Computed values

compound & space group & system & functional & remark & work function φ [eV] & measured \\
\hline
NbWB$_{3}$(110) slab & Cmcm & outermost layer Nb, subsurface W & r2SCAN & - & 4.28 & - \\
HfNb$_{2}$Mo(110) slab & F-43m & - & r2SCAN & - & 4.39 & - \\
Ti$_{6}$Ga$_{2}$C(110) slab & Fm-3m & outermost layer 4 Ti, subsurface Ti$_{2}$Ga$_{2}$C & r2SCAN & - & 3.55 & - \\
NbIr$_{8}$(110) slab & I4/mmm & 5.8 Å thick film & r2SCAN & - & 5.09 & - \\
FrK$_{2}$CrO$_{4}$(100) slab & I-42m & 15.9 Å thick film & PBEsol & - & 2.37 & - \\
Zr$_{2}$Co$_{3}$Ir(0001) slab & R-3m & outermost layer 3 Co, subsurface Zr & r2SCAN & - & 5.05 & - \\
Co$_{3}$Pt$_{5}$(110) slab & Cmmm & outermost layer 2 Pt, subsurface CoPt & r2SCAN & - & 4.96 & - \\
Hf$_{5}$TiN$_{6}$(10-1) slab & C2/m & outermost layer Hf$_{5}$TiN$_{6}$, subsurface Hf$_{5}$TiN$_{6}$ & r2SCAN & - & 2.18 & - \\
Au$_{3}$Cu(11-20) slab & R-3m & 4.3 Å thick film & HSE06 & doubtful & 4.98 & - \\
IrO$_{3}$(10-11) slab & P6$_{3}$22 & outermost layer O, subsurface O, O and Ir & r2SCAN & - & 7.29 & - \\
Ti$_{2}$NbO$_{6}$(10-12) slab & P-31m & - & r2SCAN & - & 4.36 & - \\
SrMg$_{4}$Ga(112) slab & Cmcm & outermost layer Mg, subsurface Ga & r2SCAN & - & 3.48 & - \\
Heusler TmAu2In & Fm-3m & (111) surface, ending in In over Au & r2SCAN & - & 4.40 & - \\
Cr$_{2}$Te$_{3}$(2-1-12) slab & P-31c & - & r2SCAN & - & 5.12 & - \\
ordered Hf$_{0.5}$Zr$_{0.5}$N(001) slab & Pmmn & 16.3 Å thick film & PBEsol & - & 3.46 & - \\
W$_{2}$Ga$_{5}$(110) slab & P4/mbm & outermost layer WGa$_{2}$, subsurface 2 Ga & r2SCAN & - & 4.87 & - \\
V$_{6}$InSn(210) slab & Pm-3 & - & PBEsol & - & 4.32 & - \\
Zr4O & R-3 & (0001) surface, ending in O over 3 Zr and 3 Zr & r2SCAN & - & 3.77 & - \\
Sc$_{4}$In$_{2}$O(103) slab & I4/mmm & outermost layer ScO, subsurface In & r2SCAN & - & 3.26 & - \\
MgTa$_{2}$S$_{4}$(010) slab & Imm2 & outermost layer half a layer of Mg, subsurface 2 S & r2SCAN & - & 4.26 & - \\
rock-salt InAs & Fm-3m & (110) surface, 4.0 Å film & LDA & - & 4.80 & InAs (F-43m): work function = 4.9 eV (single crystal, (110) face, n-type) \\
Ba$_{3}$N(10-10) slab & P6$_{3}$/mcm & outermost layer Ba, subsurface BaN & r2SCAN+rVV10 & - & 2.67 & - \\
ordered Hf$_{0.5}$Ti$_{0.5}$VN$_{2}$(11-20) slab & R3m & 6.0 Å thick film & r2SCAN+SOC & - & 3.35 & - \\
TmMgGa & P-62m & (10-10) surface, ending in Mg over Ga & r2SCAN & - & 3.95 & - \\